Calculated properties

CrS₃Si (No. 148)
functional: r²SCAN+rVV10
remark: not the ground state
conventional cell volume (hexagonal axes): 566.4 Å³
number of atoms in the cell: 30

SrAg2MnV2O8 (C2/c)
functional: r²SCAN+U
unit cell volume: 754.9 Å³
number of atoms in the cell: 56
volume per atom: 13.48 Å³

CdS₅SeZn₅ (No. 156)
functional: PET-OMat-S (machine-learned potential)
conventional cell volume: 260.4 Å³
number of formula units Z: 1
volume per atom: 21.70 Å³

Cd2MgS2Te (P3m1)
functional: MS1
unit cell volume (6 atoms): 167.0 Å³
volume per atom: 27.83 Å³

CuAl7 (C2/m)
functional: EAM (force field)
cell volume V: 237.2 Å³
number of formula units Z: 2

In5AlN3P3 (P3m1)
functional: r2SCAN
cell volume: 233.1 Å³
number of formula units Z: 1

BaGe₂RhSn (No. 107)
functional: HSE06
unit cell volume (10 atoms): 227.7 Å³
volume per atom: 22.77 Å³

ordered Cd₀.₂₅Zn₀.₇₅O (No. 215)
functional: PBEsol
volume of the unit cell: 102.8 Å³
number of atoms in the cell: 8

Ca3SbBr6 (P-3m1)
functional: r²SCAN+rVV10
cell volume: 652.8 Å³
number of atoms in the cell: 20

B₃Co₃Mn₂V (No. 51)
functional: r2SCAN
unit cell volume: 168.1 Å³
number of formula units Z: 2

Nb₃Si₂ (No. 127)
functional: PBEsol
cell volume V: 156.1 Å³
number of atoms in the cell: 10

CdMg₂Te₄Zn (No. 25)
functional: PET-OMat-S (machine-learned potential)
cell volume (8 atoms): 269.5 Å³

MoSTe (No. 160)
functional: PBE+D3(BJ)
unit cell volume (hexagonal axes): 181.2 Å³
number of formula units Z: 3

ZnTiMoO6 (R3)
functional: r²SCANh
unit cell volume (hexagonal axes): 314.3 Å³
number of atoms in the cell: 27

Ga₂GeTe₄ (No. 82)
functional: r²SCAN+rVV10
unit cell volume (Z = 2): 461.4 Å³

fcc vanadium
functional: MEAM (force field)
conventional cell volume: 56.07 Å³
number of atoms in the cell: 4

Cu₃GaSc₂ (No. 166)
functional: r2SCAN
unit cell volume (hexagonal axes): 274.6 Å³
number of formula units Z: 3

LaScSi₃ (No. 63)
functional: r2SCAN
unit cell volume (Z = 4): 404.4 Å³
volume per atom: 20.22 Å³

Cr₄Ga₃N₃V₂ (No. 15)
functional: r2SCAN
unit cell volume (Z = 4): 565.4 Å³
volume per atom: 11.78 Å³

Ge₅SiSn₂ (No. 156)
functional: PBEsol
unit cell volume: 201.4 Å³
number of formula units Z: 1

CsNi8Bi8 (P422)
functional: r²SCAN+rVV10
volume of the unit cell (17 atoms): 405.3 Å³
volume per atom: 23.84 Å³

HfKS₂ (No. 166)
functional: PBEsol
remark: doubtful: two programs disagree under PBEsol
cell volume (hexagonal axes, 12 atoms): 254.8 Å³
volume per atom: 21.23 Å³

Ni5GeGa (P4/mmm)
functional: PBEsol
unit-cell volume (Z = 1): 83.36 Å³

O₆ScSr₂Ta (No. 87)
functional: r2SCAN
conventional cell volume: 261.9 Å³
number of atoms in the cell: 20